Q: What does r²SCAN give for triclinic Cu3Mo (P-1)?
A: The magnetic moment is 0.00 μB per formula unit.

Q: What does PBEsol give for trigonal CrMo2HfN4 (P3m1) (remark: another spin order may be lower)?
A: The magnetic moment is 1.32 μB per formula unit.

Q: What does PBEsol+SOC give for tetragonal MnCu2GeS4 (I-42m) (remark: other calculations of this phase find no net moment)?
A: The magnetic moment is 5.00 μB per formula unit.

Q: What does r2SCANh give for orthorhombic SrTe2O7 (P2_12_12_1)?
A: The magnetic moment is 0.00 μB per formula unit.

Task: estimate the PBE+U result for trigonal Co2NaRb3F8 (P-3m1) (remark: another spin order may be lower).
Answer: magnetic moment 6.01 μB per formula unit

Q: What does PBEsol+SOC give for CrSeTe (P3m1)?
A: The magnetic moment is 2.39 μB per formula unit.

Task: estimate the r²SCAN result for orthorhombic Y2CaSrO5 (Cmcm).
Answer: magnetic moment 0.00 μB per formula unit

Q: What does r²SCAN give for cubic GaNiFeV (F-43m)?
A: The magnetic moment is 0.00 μB per formula unit.

Task: estimate the r²SCAN result for rhombohedral strontium zirconium oxide (SrZrO3) (R-3).
Answer: magnetic moment 0.00 μB per formula unit

Q: What does r2SCAN+rVV10 give for HfNb2Bi (P42/mmc)?
A: The magnetic moment is 0.00 μB per formula unit.

Q: What does r²SCAN give for rhombohedral Ga3Se (R-3m)?
A: The magnetic moment is 0.00 μB per formula unit.

Q: What does r2SCAN+rVV10 give for CoIr2S5 (Pmn21)?
A: The magnetic moment is 0.2 μB per formula unit.

Q: What does r²SCAN give for orthorhombic Ir4RuSr2B4 (Fmmm)?
A: The magnetic moment is 0.00 μB per formula unit.

Q: What does PBE give for tetragonal Ru2BaGe2 (I4/mmm)?
A: The magnetic moment is 0.00 μB per formula unit.

Task: estimate the r²SCAN result for trigonal Al2Co3Mn (P-3m1) (remark: other calculations of this phase find no net moment).
Answer: magnetic moment 4.56 μB per formula unit

Q: What does r²SCAN give for cubic spinel V2MgO4?
A: The magnetic moment is 0.00 μB per formula unit.